Calculated properties

| Formula | Space group | Functional | Result |
|---|---|---|---|
| Ni8HfSc3 | R3m | DFT (r2SCAN) | field gradient Vzz (Hf) 0.89 ×10²¹ V/m²; field gradient's asymmetry (Hf) 0.00; quadrupole coupling size (Hf) 72.7 MHz; highest NQR line (Hf) 15.6 MHz |
| InRhBr6 | C2 | r²SCAN+rVV10 | field gradient Vzz (In) 2.46 ×10²¹ V/m²; field gradient's asymmetry (In) 0.26; quadrupole coupling size (In) 46.0 MHz; highest NQR line (In) 7.62 MHz; field gradient Vzz (Rh) 0.81 ×10²¹ V/m²; field gradient's asymmetry (Rh) 0.89 |
| Zn3CuPd2Hf3 | P-62m | DFT (r2SCAN) | field gradient Vzz (Hf) 11.6 ×10²¹ V/m²; field gradient's asymmetry (Hf) 0.14; quadrupole coupling size (Hf) 944 MHz; highest NQR line (Hf) 202 MHz; field gradient Vzz (Pd) 13.4 ×10²¹ V/m²; field gradient's asymmetry (Pd) 0.00 |
| Zn17HfY | R3m | DFT (r2SCAN) | field gradient Vzz (Y) 0.58 ×10²¹ V/m²; field gradient's asymmetry (Y) 0.00; field gradient Vzz (Hf) 0.24 ×10²¹ V/m²; field gradient's asymmetry (Hf) 0.00; quadrupole coupling size (Hf) 19.4 MHz; highest NQR line (Hf) 4.16 MHz |
| UCsO3Br | P21/m | r²SCAN+rVV10 | field gradient Vzz (Br) -12.0 ×10²¹ V/m²; field gradient's asymmetry (Br) 0.19; quadrupole coupling size (Br) 89.9 MHz; highest NQR line (Br) 45.3 MHz |
| Ga2HgBr8 | C2/c | r²SCAN+rVV10 | field gradient Vzz (Ga) -4.28 ×10²¹ V/m²; field gradient's asymmetry (Ga) 0.57; quadrupole coupling size (Ga) 17.7 MHz; highest NQR line (Ga) 9.32 MHz |
| Ru4MnCr | Amm2 | DFT (r2SCAN) | field gradient Vzz (Cr) 0.87 ×10²¹ V/m²; field gradient's asymmetry (Cr) 0.63; quadrupole coupling size (Cr) 3.15 MHz; highest NQR line (Cr) 1.68 MHz; field gradient Vzz (Mn) -2.00 ×10²¹ V/m²; field gradient's asymmetry (Mn) 0.37 |
| SnGaMn4C2 | P-6m2 | DFT (r2SCAN) | field gradient Vzz (Ga) -10.1 ×10²¹ V/m²; field gradient's asymmetry (Ga) 0.00; quadrupole coupling size (Ga) 41.9 MHz; highest NQR line (Ga) 20.9 MHz; field gradient Vzz (Sn) -15.1 ×10²¹ V/m²; field gradient's asymmetry (Sn) 0.00 |
| NiBiSbO6 | P42nm | r²SCAN+U | field gradient Vzz (Bi) -12.0 ×10²¹ V/m²; field gradient's asymmetry (Bi) 0.80; quadrupole coupling size (Bi) 123 MHz; highest NQR line (Bi) 19.3 MHz; field gradient Vzz (Ni) -1.28 ×10²¹ V/m²; field gradient's asymmetry (Ni) 0.24 |
| AlSr2BaO | P4/mmm | r²SCAN+rVV10 | field gradient Vzz (O) 0.91 ×10²¹ V/m²; field gradient's asymmetry (O) 0.84; quadrupole coupling size (O) 0.563 MHz; highest NQR line (O) 0.153 MHz |
| C24H24Cu2N6O12 | P-1 | r²SCAN+rVV10 | field gradient Vzz (Cu) -10.7 ×10²¹ V/m²; field gradient's asymmetry (Cu) 0.13; quadrupole coupling size (Cu) 57.1 MHz; highest NQR line (Cu) 28.6 MHz |
| C12H22CoN4O6 | P-1 | r²SCAN+rVV10 | field gradient Vzz (Co) 11.8 ×10²¹ V/m²; field gradient's asymmetry (Co) 0.64; quadrupole coupling size (Co) 120 MHz; highest NQR line (Co) 24.6 MHz |
| NiCu2O2 | C2/c | DFT (r2SCAN) | field gradient Vzz (Ni) -9.44 ×10²¹ V/m²; field gradient's asymmetry (Ni) 0.02; quadrupole coupling size (Ni) 37.0 MHz; highest NQR line (Ni) 18.5 MHz; field gradient Vzz (O) 1.75 ×10²¹ V/m²; field gradient's asymmetry (O) 0.48 |
| In2MgSe2S2 | R-3m | r²SCAN+rVV10 | field gradient Vzz (Mg) 0.41 ×10²¹ V/m²; field gradient's asymmetry (Mg) 0.00; quadrupole coupling size (Mg) 1.98 MHz; highest NQR line (Mg) 0.593 MHz; field gradient Vzz (In) -12.3 ×10²¹ V/m²; field gradient's asymmetry (In) 0.00 |
| HfY2Rb3S6 | C2/m | r²SCAN+rVV10 | field gradient Vzz (Y) 1.52 ×10²¹ V/m²; field gradient's asymmetry (Y) 0.07; field gradient Vzz (Hf) 1.20 ×10²¹ V/m²; field gradient's asymmetry (Hf) 0.69; quadrupole coupling size (Hf) 98.1 MHz; highest NQR line (Hf) 20.0 MHz |
| Sn6NiSr2 | P-3m1 | DFT (r2SCAN) | field gradient Vzz (Sr) 0.92 ×10²¹ V/m²; field gradient's asymmetry (Sr) 0.00; quadrupole coupling size (Sr) 6.81 MHz; highest NQR line (Sr) 1.13 MHz; field gradient Vzz (Ni) -0.91 ×10²¹ V/m²; field gradient's asymmetry (Ni) 0.00 |
| RhCr5 | P4/mmm | DFT (r2SCAN) | field gradient Vzz (Rh) 0.58 ×10²¹ V/m²; field gradient's asymmetry (Rh) 0.00 |
| Rb2NaCeBr6 | P21/c | r²SCAN+U | field gradient Vzz (Rb) -1.22 ×10²¹ V/m²; field gradient's asymmetry (Rb) 0.20; quadrupole coupling size (Rb) 3.93 MHz; highest NQR line (Rb) 1.98 MHz; field gradient Vzz (Na) -0.134 ×10²¹ V/m²; field gradient's asymmetry (Na) 0.87 |
| Na2LaNdSe4 | P2/m | r²SCAN+rVV10 | field gradient Vzz (La) 2.90 ×10²¹ V/m²; field gradient's asymmetry (La) 0.07; quadrupole coupling size (La) 14.5 MHz; highest NQR line (La) 3.10 MHz |
| Sn2In2O7 | Fd-3m | DFT (r2SCAN) | field gradient Vzz (In) -8.44 ×10²¹ V/m²; field gradient's asymmetry (In) 0.00; quadrupole coupling size (In) 157 MHz; highest NQR line (In) 26.2 MHz; field gradient Vzz (Sn) 11.1 ×10²¹ V/m²; field gradient's asymmetry (Sn) 0.00 |
| RhZrHfSc | P4mm | DFT (r2SCAN) | field gradient Vzz (Rh) -1.23 ×10²¹ V/m²; field gradient's asymmetry (Rh) 0.00 |
| Lu6CoBr10 | P-1 | r²SCAN+rVV10 | field gradient Vzz (Co) 10.7 ×10²¹ V/m²; field gradient's asymmetry (Co) 0.11; quadrupole coupling size (Co) 109 MHz; highest NQR line (Co) 23.3 MHz |
| NpH2Br8 | C2/m | r²SCAN+rVV10 | field gradient Vzz (H) 1.98 ×10²¹ V/m²; field gradient's asymmetry (H) 0.01; quadrupole coupling size (H) 0.137 MHz; highest NQR line (H) 0.103 MHz |
| NaRb2SbCl6 | Fm-3m | r²SCAN+rVV10 | field gradient Vzz (Rb) 0.00 ×10²¹ V/m²; field gradient Vzz (Na) 0.00 ×10²¹ V/m²; field gradient Vzz (Sb) 0.00 ×10²¹ V/m²; field gradient Vzz (Cl) 9.40 ×10²¹ V/m²; field gradient's asymmetry (Cl) 0.00; quadrupole coupling size (Cl) 18.6 MHz |